Calculated properties

Ca3Sc2(SeO3)6 (space group R-3c) by r2SCAN → constant-volume heat capacity at 50 K 104 J/(mol K), constant-volume heat capacity at 100 K 261 J/(mol K), constant-volume heat capacity at 200 K 450 J/(mol K), constant-volume heat capacity at 298 K 551 J/(mol K), constant-volume heat capacity at 600 K 667 J/(mol K), constant-volume heat capacity at 1000 K 702 J/(mol K)
CaMgF4 (space group P21/c) by a learned potential, harmonic, on a structure that the potential relaxed and DFT didn't → first phononic band gap edge ratio from a machine-learned interatomic potential (upper/lower, 1 when there is no gap) 1, EZP (ML potential) 54.8 meV per atom, vibrational entropy at 298 K from a machine-learning potential 127.8 J/(mol K)
Ru2HfGa (space group P4/mmm) by r2SCAN → energy above the ground-state hull 16 meV per atom, E_coh 6.09 eV/atom, N(EF) 0.46 per eV per atom, band value of the electronic specific heat coefficient 4.28 mJ/(mol K²), density 12.3 g cm⁻³, ΔHf (incl. SOC) -0.648 eV/atom
Sr2NiIrIn4 (space group Amm2) by r2SCAN → energy above the ground-state hull 31 meV per atom, E_coh 3.58 eV/atom, N(EF) 0.47 per eV per atom, band value of the electronic specific heat coefficient 8.96 mJ/(mol K²), density 7.70 g cm⁻³, ΔHf (incl. SOC) -0.462 eV/atom